Within WC, NbFeBi (space group F-43m, #216) (in the NbFeSb lattice) is found to have a magnetization M of 0.00 μB/atom.